Computed values

| crystal | symmetry | theory | result |
|---|---|---|---|
| LaAu2Si2 | I4/mmm | r2SCAN | unit cell volume 195.8 Å³; number of atoms in the cell 10 |
| HfTa2Ti3N6 | P-6m2 | PBEsol | unit cell volume (12 atoms) 120.5 Å³; volume per atom 10.04 Å³ |
| NaSb | P21/c | r2SCAN | cell volume (16 atoms) 477.3 Å³ |
| Ca4N3 | Fd-3m | r2SCAN | conventional cell volume 1033 Å³; number of atoms in the cell 56 |
| Y7MgNb8O32 | P1 | r2SCANh | unit cell volume 581.8 Å³; number of formula units Z 1 |
| Co15GeB16 | Cm | r2SCAN | unit cell volume 496.0 Å³; number of atoms in the cell 64 |
| Zr2MoWTe16 | I422 | SevenNet-l3i5 (machine-learned potential) | unit cell volume (40 atoms) 1243 Å³; volume per atom 31.08 Å³ |
| W2Co | Fmmm | PET-OMat-S (machine-learned potential) | unit cell volume (12 atoms) 170.4 Å³ |